Computed values

We ran DFT (r2SCAN) on Ba5Bi6O18 in C2/c and found that its contrast of the reflectance between polarisations at 633 nm is 1 points, its mean ε2 of the transitions between bands from 800 to 2500 nm is 3.7, its mean absorption of a small sphere in water from 700 to 1350 nm is 36.2 μm² per μm³ and its mean absorption of a small sphere in water from 400 to 700 nm is 8.9 μm² per μm³.